First-principles data

Compound & Symmetry & Case & Method & Remark & Result \\
\hline
FrPbF3 & R3c & - & r2SCAN meta-GGA & - & mh* (ab plane) 0.59 mₑ; hole mass parallel to the c-axis 0.58 mₑ \\
trigonal ordered Sr0.5Ca0.5PdZn & P-3m1 & - & r2SCAN meta-GGA & - & Vzz(Sr) -4.22 ×10²¹ V/m²; strontium electric field gradient (EFG) asymmetry parameter 0.00; magnitude of the Sr quadrupole coupling constant 31.1 MHz; maximum strontium nuclear quadrupole resonance (NQR) frequency 5.19 MHz; Vzz(Ca) -0.49 ×10²¹ V/m²; calcium electric field gradient (EFG) asymmetry parameter 0.00 \\
pyrochlore scandium pyrogermanate & - & - & r2SCAN meta-GGA & - & G-modulus 136.8 GPa; modulus of elasticity in tension 344 GPa \\
monoclinic C6H16Cl2N2Pd & Cc & - & r2SCAN+rVV10 & - & VB1–VB2 splitting 0.00 eV \\
YPtGe & Pnma & - & r2SCAN meta-GGA & - & G-modulus 60.1 GPa; modulus of elasticity in tension 156 GPa; Poisson's coefficient ν 0.30; theoretical density 10.2 g/cc; bulk modulus (K) 129 GPa; universal anisotropy factor AU 0.31 \\
Ni2CrS4 & Imma & - & r2SCAN+rVV10 & - & maximum atomic magnetic moment μ_max 2.53 μ_B; saturation magnetic polarisation Js 0.23 T; Fermi-level spin polarization magnitude 66 % \\
orthorhombic TbPd2Ga & Pnma & - & r2SCAN meta-GGA & - & C_abs/V of a small sphere in water (400–700 nm) 17 μm²/μm³; C_abs/V of a small sphere in water (700–1350 nm) 5.6 μm²/μm³ \\
orthorhombic LaPtAg & Pnma & - & r2SCAN meta-GGA & - & G-modulus 29.9 GPa; modulus of elasticity in tension 81.1 GPa; Poisson's coefficient ν 0.35; theoretical density 10.8 g/cc; bulk modulus (K) 92.9 GPa; universal anisotropy factor AU 0.27 \\
Na2HOCl & P4mm & - & G0W0+BSE & - & binding energy Eb of the lowest-energy direct exciton 1.134 eV; energy of the lowest optically active exciton 6.606 eV; 589 nm refractive index with excitonic contributions included 1.572 \\
monoclinic TiMo4Al & C2/m & - & r2SCAN meta-GGA & - & spectral reflectance R(λ) at 450 nm 57 %; spectral reflectance R(λ) at 550 nm 56 %; spectral reflectance R(λ) at 633 nm 57 %; spectral reflectance R(λ) at 650 nm 57 % \\
Mg6PdCu2 & Immm & - & r2SCAN meta-GGA & - & Re(ε) at 633 nm -22; optical dielectric constant (imaginary part, 633 nm) 13 \\
monoclinic Sr3Ge2O7 & P2_1/c & - & r2SCANh & - & calculated minimum vertical gap between the valence and conduction bands 5.04 eV; calculated E_gap with SO coupling 5.04 eV; theoretical density 4.43 g/cc; formation energy with respect to competing phases 2 meV per atom \\
orthorhombic Cu3Au8Zn2 & Cmmm & - & r2SCAN meta-GGA & - & average volume per atom 17.2 Å³/atom \\
nesquehonite (MgCO3·3H2O) & - & - & r2SCAN+rVV10 & - & me* at 3° from a 0.66 mₑ; effective mass of electrons in the plane perpendicular to that direction 0.57 mₑ \\
Tb4Mg3Co2 & P2/m & - & r2SCAN meta-GGA & - & Tb 5d contribution to N(EF) in states per eV per Tb atom 0.89; Co 3d contribution to N(EF) in states per eV per Co atom 0.41 \\
melt-quenched amorphous indium-gallium-zinc-oxygen (14.3 at.% In, 14.3 at.% Ga, 14.3 at.% Zn and 57.1 at.% O) & - & Tl incorporated on the Ga site, site average, E_F = 0 at the VBM, chemical potentials from hcp Tl and alpha-Ga & r2SCAN meta-GGA & the same calculation in HSE06 failed its lab check; a learned potential made the glass & defect formation energy E_f in the +1 charge state 3.77 eV; defect formation energy E_f in the 0 charge state 3.77 eV; defect formation energy E_f in the -1 charge state 5.73 eV; defect formation energy E_f in the -2 charge state 7.20 eV \\